Computed values

According to r²SCAN+rVV10 with HSE06 band edges, the V_Cd defect in monoclinic CdZn₂Te₃ (Cc) (growth conditions giving the lowest defect formation energy) (remark: further charges may be stable) has a formation energy in the +4 charge state with the Fermi level at the valence band maximum of 2.98 eV, a formation energy in the +3 charge state with the Fermi level at the valence band maximum of 2.35 eV, a formation energy in the +2 charge state with the Fermi level at the valence band maximum of 2.15 eV, a formation energy in the +1 charge state with the Fermi level at the valence band maximum of 3.06 eV, a formation energy in the -1 charge state with the Fermi level at the valence band maximum of 2.40 eV and a formation energy in the -2 charge state with the Fermi level at the valence band maximum of 2.62 eV.
According to r²SCAN, hexagonal YV₆Sn₂Ge₄ (P6/mmm) has an average interband contribution to Im(ε) in the 800–2500 nm range of 42.
At the r²SCAN + SOC level, cubic V₆PdSn (Pm3̄) shows an orbital magnetic moment of vanadium with spins along [211] of -0.017 μB.
According to r²SCAN, monoclinic Y₂Pd₃Ag₄ (C2/m) has a 4d orbital population per Y atom (occupied states) of 2.1, an occupied Y 4d band centre relative to EF of -2.74 eV, a 4d orbital population per Pd atom (occupied states) of 9.4, an occupied Pd 4d band centre relative to EF of -2.84 eV, a 4d orbital population per Ag atom (occupied states) of 9.8 and an occupied Ag 4d band centre relative to EF of -5.04 eV.
At the r²SCAN level, monoclinic Na₃HgF₇ (Cm) shows a mass density of 4.35 g/cm^3, an E_hull (compound itself excluded from the hull) of 42 meV atom⁻¹ and a cohesive energy of the solid of 2.97 eV atom⁻¹.
At the DD-RSH-CAM level, the Nᵢ defect in bixbyite In₂O₃ (Ia3̄) (remark: further charges may be stable) shows a zero-phonon line (ZPL) for electron capture at q = +3 of 1.91 eV, a relaxation energy E_rel (electron capture, initial charge +3) of 1.46 eV, an average vibrational quantum for electron capture by a centre of charge +3 of 123 meV and a classical electron capture barrier for charge state +3 of 0.03 eV.
According to r²SCAN+rVV10, monoclinic C₁₆H₁₉OP (Pc) has a main component Vzz of the EFG tensor at P of -1.64 ×10²¹ V/m², a quadrupole asymmetry parameter for phosphorus of 0.30, a main component Vzz of the EFG tensor at O of 8.53 ×10²¹ V/m², a quadrupole asymmetry parameter for oxygen of 0.04, a size of the O NMR quadrupolar coupling CQ of 5.28 MHz and a maximum oxygen nuclear quadrupole resonance (NQR) frequency of 1.58 MHz.
According to HSE, Cs2Fe2P3O8F7 (Aea2) has a max abs(m) in Fe atomic spheres of 4.03 μB and a max abs(m) in F atomic spheres of 0.14 μB.
At the HISS level, the monoclinic K₂BaCd₂Te₄(0 1 0) surface (C2/m) (slab thickness = 4.6 Å) shows a surface ionization energy of 5.20 eV.
According to HSE, tetragonal Tl₂ZrCl₅F (I4mm) has a theoretical Eg (direct) of 4.50 eV, a bandgap calculated with spin–orbit coupling (SOC) of 4.30 eV and a theoretical min. direct gap (incl. SOC) of 4.50 eV.
At the r²SCAN+rVV10 level, I4/mmm Ba2ZrS4(001) on P42/mnm MgF2(110) shows a separation work of 0.49 J m⁻², a shortest nearest-neighbor distance across the interface of 2.54 Å and an interface dipole potential step ΔV of -1.05 eV.
At the r²SCAN level, the cubic antiperovskite MgNi₃C(1 1 0) surface (terminated by half a layer of Ni, with MgNiC beneath) shows a work function Φ of 4.43 eV.